DFT results

| formula | symmetry | functional | result |
|---|---|---|---|
| GaHf2C | R-3m | PET-MAD-S 1.6 (machine-learned potential) | volume of the conventional unit cell (hexagonal axes) 194.5 Å³; number of formula units Z 3 |
| WSTe | R3m | optB88-vdW | volume of the conventional unit cell (hexagonal axes, 9 atoms) 200.6 Å³ |
| TlCu3SeS | C2/m | PET-OMat-S (machine-learned potential) | volume of the conventional unit cell 464.0 Å³; number of atoms in the cell 24 |
| CrTiBi2O8 | I-4 | PET-MAD-S 1.6 (machine-learned potential) | volume of the conventional unit cell (24 atoms) 306.6 Å³; volume per atom 12.78 Å³ |
| NaCl-type strontium sulphide | - | rVV10 | volume of the conventional unit cell (8 atoms) 221.4 Å³; volume per atom 27.68 Å³ |
| MgSrTe2 | R-3m | r2SCAN0 | volume of the conventional unit cell (hexagonal axes, 12 atoms) 376.1 Å³; volume per atom 31.34 Å³ |
| TaAu3 | P4/mmm | GGA-PBEsol | volume of the conventional unit cell 68.04 Å³; number of atoms in the cell 4 |
| NiCu | Pm-3m | EAM (force field) | volume of the conventional unit cell 24.21 Å³; number of formula units Z 1; volume per atom 12.11 Å³ |
| CuRe2Ti4 | I4mm | r²SCAN | volume of the conventional unit cell 211.3 Å³; number of atoms in the cell 14; volume per atom 15.09 Å³ |
| SrBi2Te4 | R-3m | GGA-PBE | volume of the conventional unit cell (hexagonal axes, 21 atoms) 784.6 Å³; volume per atom 37.36 Å³ |
| TiZrSc7 | Ama2 | r²SCAN | volume of the conventional unit cell (Z = 4) 855.7 Å³; volume per atom 23.77 Å³ |
| BaCaCdAsBi | Cmc2_1 | PET-OMAD-S (machine-learned potential) | volume of the conventional unit cell 611.5 Å³; number of atoms in the cell 20 |